Computed values

Cu5 Pt1 Ta1 Ti1 (space group Pmm2, No. 25), -3.6% equibiaxial strain in (001) by HISS -> DOS within ~0.2 eV of EF 0.460 states/eV per atom
MgSc2B6 (space group P6/mmm) by MS-B86bl -> DOS within ~0.2 eV of EF 0.197 states/eV per atom
Ru1 Ta1 (space group P4/mmm, No. 123) by HSE -> DOS within ~0.2 eV of EF 0.662 states/eV per atom, mean magnitude of the group velocity on the Fermi surface 7.544 10⁵ m/s
IrMoO5 (space group Amm2), at 2 GPa by GGA-PBEsol -> DOS within ~0.2 eV of EF 0.262 states/eV per atom